compound & symmetry & functional & result & observed \\
\hline
Ra2PoO & P4/nmm & r2SCAN shifted to the HSE06 gap+SOC & refractive index n (λ → ∞) 2.36; ion-clamped dielectric constant 5.58; optical constant n at 589 nm 2.71; double refraction at long wavelengths 0.090; refractive-index anisotropy at 589 nm 0.216; energy at which direct absorption first reaches 1 per micrometre 1.96 eV & - \\
CrBa2O5 & I4mm, no. 107 & r2SCAN shifted to the HSE06 gap & refractive index n (λ → ∞) 2.10; ion-clamped dielectric constant 4.42; optical constant n at 589 nm 2.22; double refraction at long wavelengths 0.140; refractive-index anisotropy at 589 nm 0.213; energy at which direct absorption first reaches 1 per micrometre 2.76 eV & - \\
Cs2Mg2SbAs & P4mm & r2SCAN+rVV10 shifted to the HSE06 gap & refractive index n (λ → ∞) 2.64; ion-clamped dielectric constant 6.98; optical constant n at 589 nm 3.05; double refraction at long wavelengths 0.073; refractive-index anisotropy at 589 nm 0.159; energy at which direct absorption first reaches 1 per micrometre 1.89 eV & - \\
Sn2CeTlBr8 & P2/m, no. 10 & r2SCAN+U shifted to the HSE06 gap & refractive index n (λ → ∞) 2.00; ion-clamped dielectric constant 4.01; optical constant n at 589 nm 2.08; double refraction at long wavelengths 0.042; refractive-index anisotropy at 589 nm 0.047; Abbe's number 18 & - \\
TiSc2Rb3Te6 & C2/m, no. 12 & r2SCAN+rVV10 shifted to the HSE06 gap & refractive index n (λ → ∞) 2.63; ion-clamped dielectric constant 6.93; optical constant n at 589 nm 3.10; double refraction at long wavelengths 0.284; refractive-index anisotropy at 589 nm 0.635; energy at which direct absorption first reaches 1 per micrometre 1.87 eV & - \\
KCu2(SO4)2(OH)·H2O & Cm & r2SCAN shifted to the HSE06 gap & refractive index n (λ → ∞) 1.66; ion-clamped dielectric constant 2.76; optical constant n at 589 nm 1.68; double refraction at long wavelengths 0.110; refractive-index anisotropy at 589 nm 0.125; Abbe's number 41 & - \\
Ba3Si2B6O16 & P-1, no. 2 & r2SCAN shifted to the HSE06 gap & refractive index n (λ → ∞) 1.68; ion-clamped dielectric constant 2.82; optical constant n at 589 nm 1.69; double refraction at long wavelengths 0.024; refractive-index anisotropy at 589 nm 0.025; Abbe's number 79 & - \\
V2Nb2BaO11 & R-3m, no. 166 & r2SCAN shifted to the HSE06 gap & refractive index n (λ → ∞) 2.08; ion-clamped dielectric constant 4.31; optical constant n at 589 nm 2.16; double refraction at long wavelengths 0.005; refractive-index anisotropy at 589 nm 0.006; Abbe's number 19 & - \\
C6H10EuN3O11P2 & C2/c, no. 15 & r2SCAN+rVV10 shifted to the HSE06 gap & refractive index n (λ → ∞) 1.62; ion-clamped dielectric constant 2.62; optical constant n at 589 nm 1.64; double refraction at long wavelengths 0.090; refractive-index anisotropy at 589 nm 0.089; Abbe's number 21 & - \\
C14H11BrClNO & P-1 & r2SCAN+rVV10 shifted to the HSE06 gap & refractive index n (λ → ∞) 1.92; ion-clamped dielectric constant 3.69; optical constant n at 589 nm 2.08; double refraction at long wavelengths 0.675; refractive-index anisotropy at 589 nm 0.940; energy at which direct absorption first reaches 1 per micrometre 2.93 eV & - \\
VCr2GaO6 & R3, no. 146 & r2SCAN+U shifted to the HSE06 gap & refractive index n (λ → ∞) 2.17; ion-clamped dielectric constant 4.72; optical constant n at 589 nm 2.24; double refraction at long wavelengths 0.020; refractive-index anisotropy at 589 nm 0.023; Abbe's number 22 & - \\
Tl3SbS3 & R3m, no. 160 & r2SCAN+rVV10 shifted to the HSE06 gap & refractive index n (λ → ∞) 3.02; ion-clamped dielectric constant 9.10; optical constant n at 589 nm 3.69; double refraction at long wavelengths 0.192; refractive-index anisotropy at 589 nm 0.272; energy at which direct absorption first reaches 1 per micrometre 1.99 eV & - \\
LaCoO3 (lanthanum cobaltite) & R-3c, no. 167 & r2SCAN+U shifted to the HSE06 gap & refractive index n (λ → ∞) 2.45; ion-clamped dielectric constant 6.01; optical constant n at 589 nm 2.63; double refraction at long wavelengths 0.049; refractive-index anisotropy at 589 nm 0.067; energy at which direct absorption first reaches 1 per micrometre 2.90 eV & - \\
CeBa4S6 & R-3c, no. 167 & r2SCAN+rVV10 shifted to the HSE06 gap & refractive index n (λ → ∞) 2.26; ion-clamped dielectric constant 5.12; optical constant n at 589 nm 2.43; double refraction at long wavelengths 0.020; refractive-index anisotropy at 589 nm 0.018; energy at which direct absorption first reaches 1 per micrometre 2.79 eV & - \\
FeZn3Ca4Si8O24 & P1, no. 1 & r2SCAN+U shifted to the HSE06 gap & refractive index n (λ → ∞) 1.73; ion-clamped dielectric constant 3.00; optical constant n at 589 nm 1.75; double refraction at long wavelengths 0.033; refractive-index anisotropy at 589 nm 0.034; Abbe's number 59 & - \\
CaSiTeO6 & P-31c & r2SCAN shifted to the HSE06 gap & refractive index n (λ → ∞) 1.78; ion-clamped dielectric constant 3.17; optical constant n at 589 nm 1.80; double refraction at long wavelengths 0.074; refractive-index anisotropy at 589 nm 0.079; Abbe's number 55 & - \\
Ba2GeTe2F2 & P-4m2, no. 115 & r2SCAN+rVV10 shifted to the HSE06 gap & refractive index n (λ → ∞) 2.67; ion-clamped dielectric constant 7.14; optical constant n at 589 nm 3.31; double refraction at long wavelengths 0.068; refractive-index anisotropy at 589 nm 0.381; energy at which direct absorption first reaches 1 per micrometre 1.69 eV & - \\
MgTeO4 & Pnc2, no. 30 & r2SCAN shifted to the HSE06 gap & refractive index n (λ → ∞) 1.90; ion-clamped dielectric constant 3.62; optical constant n at 589 nm 1.94; double refraction at long wavelengths 0.024; refractive-index anisotropy at 589 nm 0.018; Abbe's number 30 & - \\
InScCs2I6 & Fm-3m, no. 225 & r2SCAN+rVV10 shifted to the HSE06 gap & refractive index n (λ → ∞) 2.12; ion-clamped dielectric constant 4.48; optical constant n at 589 nm 2.29; energy at which direct absorption first reaches 1 per micrometre 2.69 eV; calculated absorption onset energy minus bandgap 0.14 eV; energy at which direct absorption first reaches 10 per micrometre 3.21 eV & - \\
Pa2HgF9 & P6/mmm, no. 191 & r2SCAN shifted to the HSE06 gap & refractive index n (λ → ∞) 2.89; ion-clamped dielectric constant 8.34; optical constant n at 589 nm 1.77; double refraction at long wavelengths 2.294; refractive-index anisotropy at 589 nm 0.037; energy at which direct absorption first reaches 1 per micrometre 0.34 eV & - \\
AgBaSb & I41md, no. 109 & r2SCAN+rVV10 shifted to the HSE06 gap & refractive index n (λ → ∞) 3.49; ion-clamped dielectric constant 12.2; optical constant n at 589 nm 5.00; double refraction at long wavelengths 0.363; refractive-index anisotropy at 589 nm 0.133; energy at which direct absorption first reaches 1 per micrometre 1.01 eV & - \\
RbOH & Cmc21 & r2SCAN shifted to the HSE06 gap & refractive index n (λ → ∞) 1.57; ion-clamped dielectric constant 2.46; optical constant n at 589 nm 1.58; double refraction at long wavelengths 0.014; refractive-index anisotropy at 589 nm 0.013; Abbe's number 54 & - \\
CrRb4Se4 & P42/nmc, no. 137 & r2SCAN+rVV10 shifted to the HSE06 gap & refractive index n (λ → ∞) 2.06; ion-clamped dielectric constant 4.23; optical constant n at 589 nm 2.35; double refraction at long wavelengths 0.050; refractive-index anisotropy at 589 nm 0.000; energy at which direct absorption first reaches 1 per micrometre 1.99 eV & - \\
NaI·H2O & Pmma, no. 51 & r2SCAN+rVV10 shifted to the HSE06 gap & refractive index n (λ → ∞) 1.71; ion-clamped dielectric constant 2.94; optical constant n at 589 nm 1.75; double refraction at long wavelengths 0.059; refractive-index anisotropy at 589 nm 0.064; Abbe's number 29 & - \\
K2GeSi6O15 & Cc, no. 9 & r2SCAN shifted to the HSE06 gap & refractive index n (λ → ∞) 1.55; ion-clamped dielectric constant 2.41; optical constant n at 589 nm 1.56; double refraction at long wavelengths 0.007; refractive-index anisotropy at 589 nm 0.007; Abbe's number 81 & - \\
Ni2ZnO4 & P1, no. 1 & r2SCAN+U shifted to the HSE06 gap & refractive index n (λ → ∞) 2.85; ion-clamped dielectric constant 8.14; optical constant n at 589 nm 3.30; double refraction at long wavelengths 0.112; refractive-index anisotropy at 589 nm 0.324; energy at which direct absorption first reaches 1 per micrometre 1.56 eV & - \\
V2O3F3 & C2, no. 5 & r2SCAN+U shifted to the HSE06 gap & refractive index n (λ → ∞) 2.19; ion-clamped dielectric constant 4.82; optical constant n at 589 nm 2.34; double refraction at long wavelengths 0.721; refractive-index anisotropy at 589 nm 0.869; Abbe's number 10 & - \\
AgNO2 (silver nitrite) & C2, no. 5 & r2SCAN+rVV10 shifted to the HSE06 gap & refractive index n (λ → ∞) 1.99; ion-clamped dielectric constant 3.96; optical constant n at 589 nm 2.07; double refraction at long wavelengths 0.470; refractive-index anisotropy at 589 nm 0.548; Abbe's number 15 & - \\
alluaudite-type Na2MnFe2P3O12 & - & r2SCAN+U shifted to the HSE06 gap & refractive index n (λ → ∞) 2.05; ion-clamped dielectric constant 4.19; optical constant n at 589 nm 1.57; double refraction at long wavelengths 0.506; refractive-index anisotropy at 589 nm 0.316; energy at which direct absorption first reaches 1 per micrometre 1.10 eV & - \\
CdSbO2I & P21/m, no. 11 & r2SCAN shifted to the HSE06 gap & refractive index n (λ → ∞) 2.30; ion-clamped dielectric constant 5.30; optical constant n at 589 nm 2.44; double refraction at long wavelengths 0.082; refractive-index anisotropy at 589 nm 0.131; energy at which direct absorption first reaches 1 per micrometre 2.77 eV & - \\
K2NaNpBr6 & P21/c & r2SCAN+rVV10 shifted to the HSE06 gap & refractive index n (λ → ∞) 1.71; ion-clamped dielectric constant 2.91; optical constant n at 589 nm 1.73; double refraction at long wavelengths 0.019; refractive-index anisotropy at 589 nm 0.022; Abbe's number 38 & - \\
KLa(SO4)2·H2O & P3221, no. 154 & r2SCAN shifted to the HSE06 gap & refractive index n (λ → ∞) 1.57; ion-clamped dielectric constant 2.45; optical constant n at 589 nm 1.58; double refraction at long wavelengths 0.034; refractive-index anisotropy at 589 nm 0.035; Abbe's number 87 & KLa(SO4)2(H2O) (P21/c): refractive index = 1.59 (single crystal, at 488 nm, middle principal value, 298 K) \\